Formula  Symmetry  Method  Remark  Result
melt-quenched amorphous Al0.65Hf0.19La0.16O1.595  -  r²SCAN+rVV10  a learned potential made the glass  material density 5.25 g/cm³
CuAsF6  #12  DFT-r2SCAN  -  D_calc 3.83 g/cm³
Bi7Ni4Mg3Lu4Li3  #146  DFT-r2SCAN  -  D_calc 8.46 g/cm³; E_coh 3.34 eV atom⁻¹
melt-quenched amorphous As47Se22Te31  -  r²SCAN+rVV10  a learned potential made the glass  material density 5.040 g/cm³; E-modulus 18.918 GPa; average CN 2.487; mean bond length 2.553 angstrom; energy of formation from the elements 0.062 eV atom⁻¹
Ag2KSbS4  #121  DFT-r2SCAN  -  D_calc 4.13 g/cm³; energy above the lowest-energy combination of other phases -1 meV per atom; E_coh 3.11 eV atom⁻¹
MgCsI3  #194  r²SCAN+U  -  D_calc 4.25 g/cm³; energy above the lowest-energy combination of other phases -8 meV per atom
Pd3Ni2  #129  DFT-r2SCAN  -  D_calc 10.89 g/cm³; energy above the lowest-energy combination of other phases 11 meV per atom; E_coh 4.33 eV atom⁻¹; total DOS at the Fermi energy 0.77 per eV per atom
CuNi  #38  DFT-r2SCAN  -  D_calc 9.282 g/cm³; average nearest-neighbor distance 2.454 angstrom; cell length a 4.099 angstrom; unit-cell parameter b 7.459 angstrom; c-axis lattice parameter 4.292 angstrom; average distance from the Ni site to its 12 nearest neighbors 2.489 angstrom
NbSe  C2/m  r²SCAN+rVV10  -  D_calc 7.43 g/cm³; energy above the lowest-energy combination of other phases 38 meV per atom; E_coh 5.61 eV atom⁻¹; total DOS at the Fermi energy 0.46 per eV per atom
TiMgTeO6  #150  DFT-r2SCAN  -  D_calc 4.99 g/cm³; energy above the lowest-energy combination of other phases 5 meV per atom; E_coh 5.16 eV atom⁻¹
amorphous Ge40Te38Se22  -  r²SCAN+rVV10  a learned potential made the glass  material density 5.104 g/cm³; E-modulus 23.246 GPa; average CN 2.780; mean bond length 2.578 angstrom; energy of formation from the elements -0.026 eV atom⁻¹
TiGeNbTe4  #2  r²SCAN+rVV10  -  D_calc 6.52 g/cm³; energy above the lowest-energy combination of other phases 34 meV per atom; E_coh 4.28 eV atom⁻¹; total DOS at the Fermi energy 0.19 per eV per atom
Sc4PbS3  #139  r²SCAN+rVV10  -  D_calc 5.06 g/cm³; energy above the lowest-energy combination of other phases 133 meV per atom; E_coh 5.29 eV atom⁻¹; total DOS at the Fermi energy 0.39 per eV per atom
YPSe3  #14  r²SCAN+rVV10  -  D_calc 4.79 g/cm³; energy above the lowest-energy combination of other phases 42 meV per atom; E_coh 4.31 eV atom⁻¹
Ni2Pd5Si2Ge2  #156  DFT-r2SCAN  -  D_calc 8.651 g/cm³; average nearest-neighbor distance 2.417 angstrom; cell length a 3.922 angstrom; c-axis lattice parameter 12.26 angstrom; d_avg (Pd site to first-shell neighbours) 2.804 angstrom
Nb2Ti3C4  #12  DFT-r2SCAN  -  D_calc 5.90 g/cm³; energy above the lowest-energy combination of other phases 2 meV per atom; E_coh 7.23 eV atom⁻¹; total DOS at the Fermi energy 0.36 per eV per atom